Computed values

crystal  symmetry  system  theory  VBM depth below vacuum [eV]
Al$_2$Si$_2$O$_7$ (10-10)  P-31m  -  r2SCAN meta-GGA  7.06
CaBe$_2$As$_2$ (10-12)  P-3m1  terminated by As over Be, from the bulk band edges  HSE06 hybrid DFT  4.52
SrSi7N10  Pc  (010) surface, ending in N over Sr, 2 Si and 2 N, from the bulk band edges  r2SCAN meta-GGA  5.35
CsH2I  Pmmn  (010) surface, 11.1 Å film  DFT-LDA  5.25
Pb$_4$SnSSe$_4$ (100)  I4/m  9.5 Å film  DFT (PBEsol)  4.51
BaLaMgRuO$_6$ (110)  F-43m  -  r2SCAN meta-GGA  5.63
LaCuS$_2$ (11-20)  P3m1  10.1 Å film  TASK  3.71
LiBaSb (10-12)  P6$_3$/mmc  -  r2SCAN+rVV10  3.48
InAlSbAs  P3m1  (11-20) surface, 4.3 Å film  HISS  5.97
Sr$_2$GeI$_2$ (100)  C2/m  -  r2SCAN meta-GGA  4.20
Tl$_2$ZnSnO$_6$ (111)  Ibca  -  r2SCAN meta-GGA  6.46
Cs$_3$CdCl$_5$ (100)  I4/mcm  terminated by CsCl$_2$ over CsCdCl, from the bulk band edges  HSE06 hybrid DFT  6.63
La$_3$CuO$_2$S$_3$ (013)  Pnma  terminated by O over CuO, from the bulk band edges  HSE06 hybrid DFT  4.20
orthorhombic FeGaO$_3$ (100)  -  terminated by O (out of 3 O) over 2 O (out of 3 O) and Fe$_2$Ga$_2$O$_3$, from the bulk band edges  r2SCAN+U  7.33
CsMgBi (100)  P4/nmm  7.5 Å film  HSE12s  3.51
CaAl2O4  P21/m  (010) surface  r2SCAN+rVV10  5.63
CuAu-I GaAlAs$_2$ (112)  -  terminated by GaAlAs$_2$ over GaAlAs$_2$, from the bulk band edges  r2SCAN meta-GGA  5.38
KAuS5  Ibam  (110) surface, ending in 2 S over half a plane of K and S, from the bulk band edges  HSE06 hybrid DFT  5.52
Be8BC2N  P4/mmm  (111) surface  r2SCAN meta-GGA  3.56